First-principles data

r²SCAN with HSE06 band edges gives MoRh3 on ZnTe(001) (remark: this method failed its lab check) an n-type Schottky barrier of 1.54 eV and a p-type Schottky barrier of 0.41 eV.
r²SCAN with hybrid band edges gives a-Sr0.6La0.4O1.2 on an InGaAs2 substrate (remark: a learned potential made the glass; this method failed its lab check) an electron barrier height of 2.131 eV and a hole barrier height of 1.80 eV.
r²SCAN with hybrid band edges gives a-Nd2O3 on a GaN substrate (remark: a learned potential made the glass; this method failed a lab check: barrier for electrons; 4f levels left out) an electron barrier height of 1.67 eV.
r²SCAN+rVV10 with HSE06 band edges gives a MgB2 (10-10) (P6/mmm) contact to SrHfO3 (001) (Pnma) (remark: this method failed a lab check: a barrier's change between two metals on one substrate) an n-type Schottky barrier of 1.70 eV and a p-type Schottky barrier of 4.04 eV.
r²SCAN+rVV10 with HSE06 band edges predicts that a ScAl3 (100) (Pm-3m) contact to SrAl4O7 (100) (C2/c) (remark: this method failed a lab check: a barrier's change between two metals on one substrate) has an n-type Schottky barrier of 0.88 eV and a p-type Schottky barrier of 4.71 eV.
r²SCAN with HSE06 band edges gives LaPt5 deposited on GaN (0001) (remark: this method failed its lab check) an n-type Schottky barrier of 1.27 eV and a p-type Schottky barrier of 1.88 eV.
r²SCAN+rVV10 with HSE06 band edges gives Pm-3m LaMg(100) on P4mm BaTiO3(100) (remark: this method failed a lab check: a barrier's change between two metals on one substrate) an n-type Schottky barrier of 0.0952 eV and a p-type Schottky barrier of 3.19 eV.
r²SCAN+rVV10 with HSE06 band edges gives a V2AlC (0001) (P63/mmc) contact to CuRhO2 (11-20) (R-3m) (remark: this method failed a lab check: a barrier's change between two metals on one substrate) an n-type Schottky barrier of 1.18 eV and a p-type Schottky barrier of 1.11 eV.
r²SCAN+rVV10 with HSE06 band edges gives V (110) on top of SnO2 (100) (remark: the interface didn't stay intact) an n-type Schottky barrier of -0.84 eV.
r²SCAN+rVV10 with HSE06 band edges gives a Pd5B2 (100) (C2/c) contact to La2Pd2O5 (110) (P42/m) (remark: this method failed a lab check: a barrier's change between two metals on one substrate) an n-type Schottky barrier of 0.65 eV and a p-type Schottky barrier of 2.21 eV.